DFT results

We ran r2SCAN on Cd2SrRb2O4 (space group C2/m) and found that its electron effective mass is 0.45 m_e. When Ge(NH3)2F4 (space group P21/c) is calculated with r2SCAN+rVV10, the electron effective mass is 0.55 m_e. We ran r2SCAN on In3GdS6 (space group P21/m) and found that its electron effective mass is 0.27 m_e. When IrAs3 (space group Im-3) is calculated with r2SCAN, the electron effective mass is 0.58 m_e. When Be2BaAsP (space group I4mm) is calculated with r2SCAN, the electron effective mass is 0.50 m_e. When Ca3OSe2 (space group C2/c) is calculated with r2SCAN, the electron effective mass is 1.10 m_e. We ran r2SCAN+rVV10 on Al6SbAs5 (space group Cm) (remark: doubtful: the gap is so narrow that the bands may be inverted) and found that its electron effective mass is 0.19 m_e. We ran r2SCAN on PbNiZr (space group F-43m) and found that its electron effective mass is 0.58 m_e. We ran r2SCAN on Ba4InReO8 (space group Cmmm) and found that its electron effective mass is 7.10 m_e. When ZnCaOSe (space group Pca21) is calculated with r2SCAN, the electron effective mass is 0.26 m_e. When Sn2UK3Te6 (space group C2/m) is calculated with r2SCAN+rVV10, the electron effective mass is 4.20 m_e. We ran LDA on Zn2CdMgS4 (space group R3m) (under biaxial strain of +1.5% in the (0001) plane, other dimensions fixed) and found that its electron effective mass is 0.16 m_e. When C11H16N2O3 (space group P-1) is calculated with r2SCAN+rVV10, the electron effective mass is 12.00 m_e. When CrZnF6 (space group R-3) is calculated with r2SCAN+U, the electron effective mass is 15.00 m_e. We ran PBEsol on Ti2N2O (space group Cmc21) and found that its electron effective mass is 0.92 m_e. When NaZn(OH)3 (space group P42bc) is calculated with r2SCAN, the electron effective mass is 0.45 m_e. We ran r2SCAN+rVV10 on Cs2AgPdCl5 (space group P4/mmm) and found that its electron effective mass is 0.51 m_e. We ran rVV10 on Ti4Al2O11 (space group P-1) (remark: doubtful) and found that its electron effective mass is 2.85 m_e. When Ca3GeF2 (space group Cmcm) is calculated with HSE06, the electron effective mass is 0.18 m_e. We ran r2SCAN+rVV10+SOC on Pb2CsF5 (space group I4/mmm) and found that its electron effective mass is 0.66 m_e. We ran r2SCAN+rVV10 on C28H20N4O10 (space group P-1) and found that its electron effective mass is 13.00 m_e. We ran r2SCAN+U+rVV10 on TlMoBr5 (space group P-1) and found that its electron effective mass is 0.89 m_e. We ran mTASK on Mg2CuAlS4 (space group I-42m) and found that its electron effective mass is 0.40 m_e. We ran r2SCAN on an ultrathin sheet of GaTaOCl4 (space group C2) (3L) and found that its electron effective mass is 0.77 m_e. When AgTlTeF6 (space group P3) is calculated with r2SCAN, the electron effective mass is 1.10 m_e. We ran vdW-DF2 on Li2SiF6 (space group P-31m) and found that its electron effective mass is 0.73 m_e. We ran SG4 on C6H7NTe3 (space group P21/m) and found that its electron effective mass is 2.13 m_e. We ran r2SCAN+rVV10 on C11H14O5 (space group P21) and found that its electron effective mass is 2.10 m_e. When ScBN2 (space group R3m) is calculated with SCAN, the electron effective mass is 1.38 m_e. When ZrPdSr2O6 (space group P21/c) is calculated with r2SCAN, the electron effective mass is 0.49 m_e. We ran r2SCAN+U+rVV10 on AuMnRbCl6 (space group C2) and found that its electron effective mass is 4.60 m_e. When Dy3CoGaSe7 (space group P63) is calculated with r2SCAN, the electron effective mass is 7.40 m_e.